formula & space group & method & remark & result \\
\hline
MnFeIrSn & Pmmm & DFT-r2SCAN & another spin order may be lower & magnetic moment 6.46 μB/formula unit \\
Au$_3$Cs$_3$As$_2$ & No. 166 & r²SCAN+rVV10 & - & total magnetic moment per formula unit 0.00 μB \\
CsIBr2 & R-3m & r²SCAN+rVV10 & - & magnetic moment per formula unit 0.00 μB \\
Ta$_3$LaO$_6$ & No. 182 & DFT-r2SCAN & - & total spin moment 0.00 μB/formula unit \\
CdBiSbO$_6$ & No. 149 & r²SCAN+rVV10 & - & net moment 0.00 μB/formula unit \\
Ta$_4$SiTe$_4$ & No. 55 & DFT-r2SCAN & - & total magnetic moment per formula unit 0.00 μB \\
ReRu2Si & Fm-3m & DFT-r2SCAN & another spin order may be lower & net moment per formula unit 2.82 μB \\
VTa$_2$N$_5$ & No. 12 & DFT-r2SCAN & - & total spin moment 0.00 μB/formula unit \\